Calculated properties

compound & space group & method & result \\
\hline
monoclinic In2GaAl2P5 & Cm & PET-OMAD-S (machine-learned potential) & volume of the unit cell (20 atoms) 444.4 Å³ \\
cubic TiBe2 & Fd-3m & r²SCAN & volume of the unit cell (24 atoms) 265.9 Å³ \\
monoclinic PtCu5 & C2/m & GGA-PBEsol & volume of the unit cell 144.9 Å³; number of atoms in the cell 12 \\
monoclinic Hg2As3P & Pc & HSE & volume of the unit cell 316.4 Å³; number of formula units Z 2; volume per atom 26.37 Å³ \\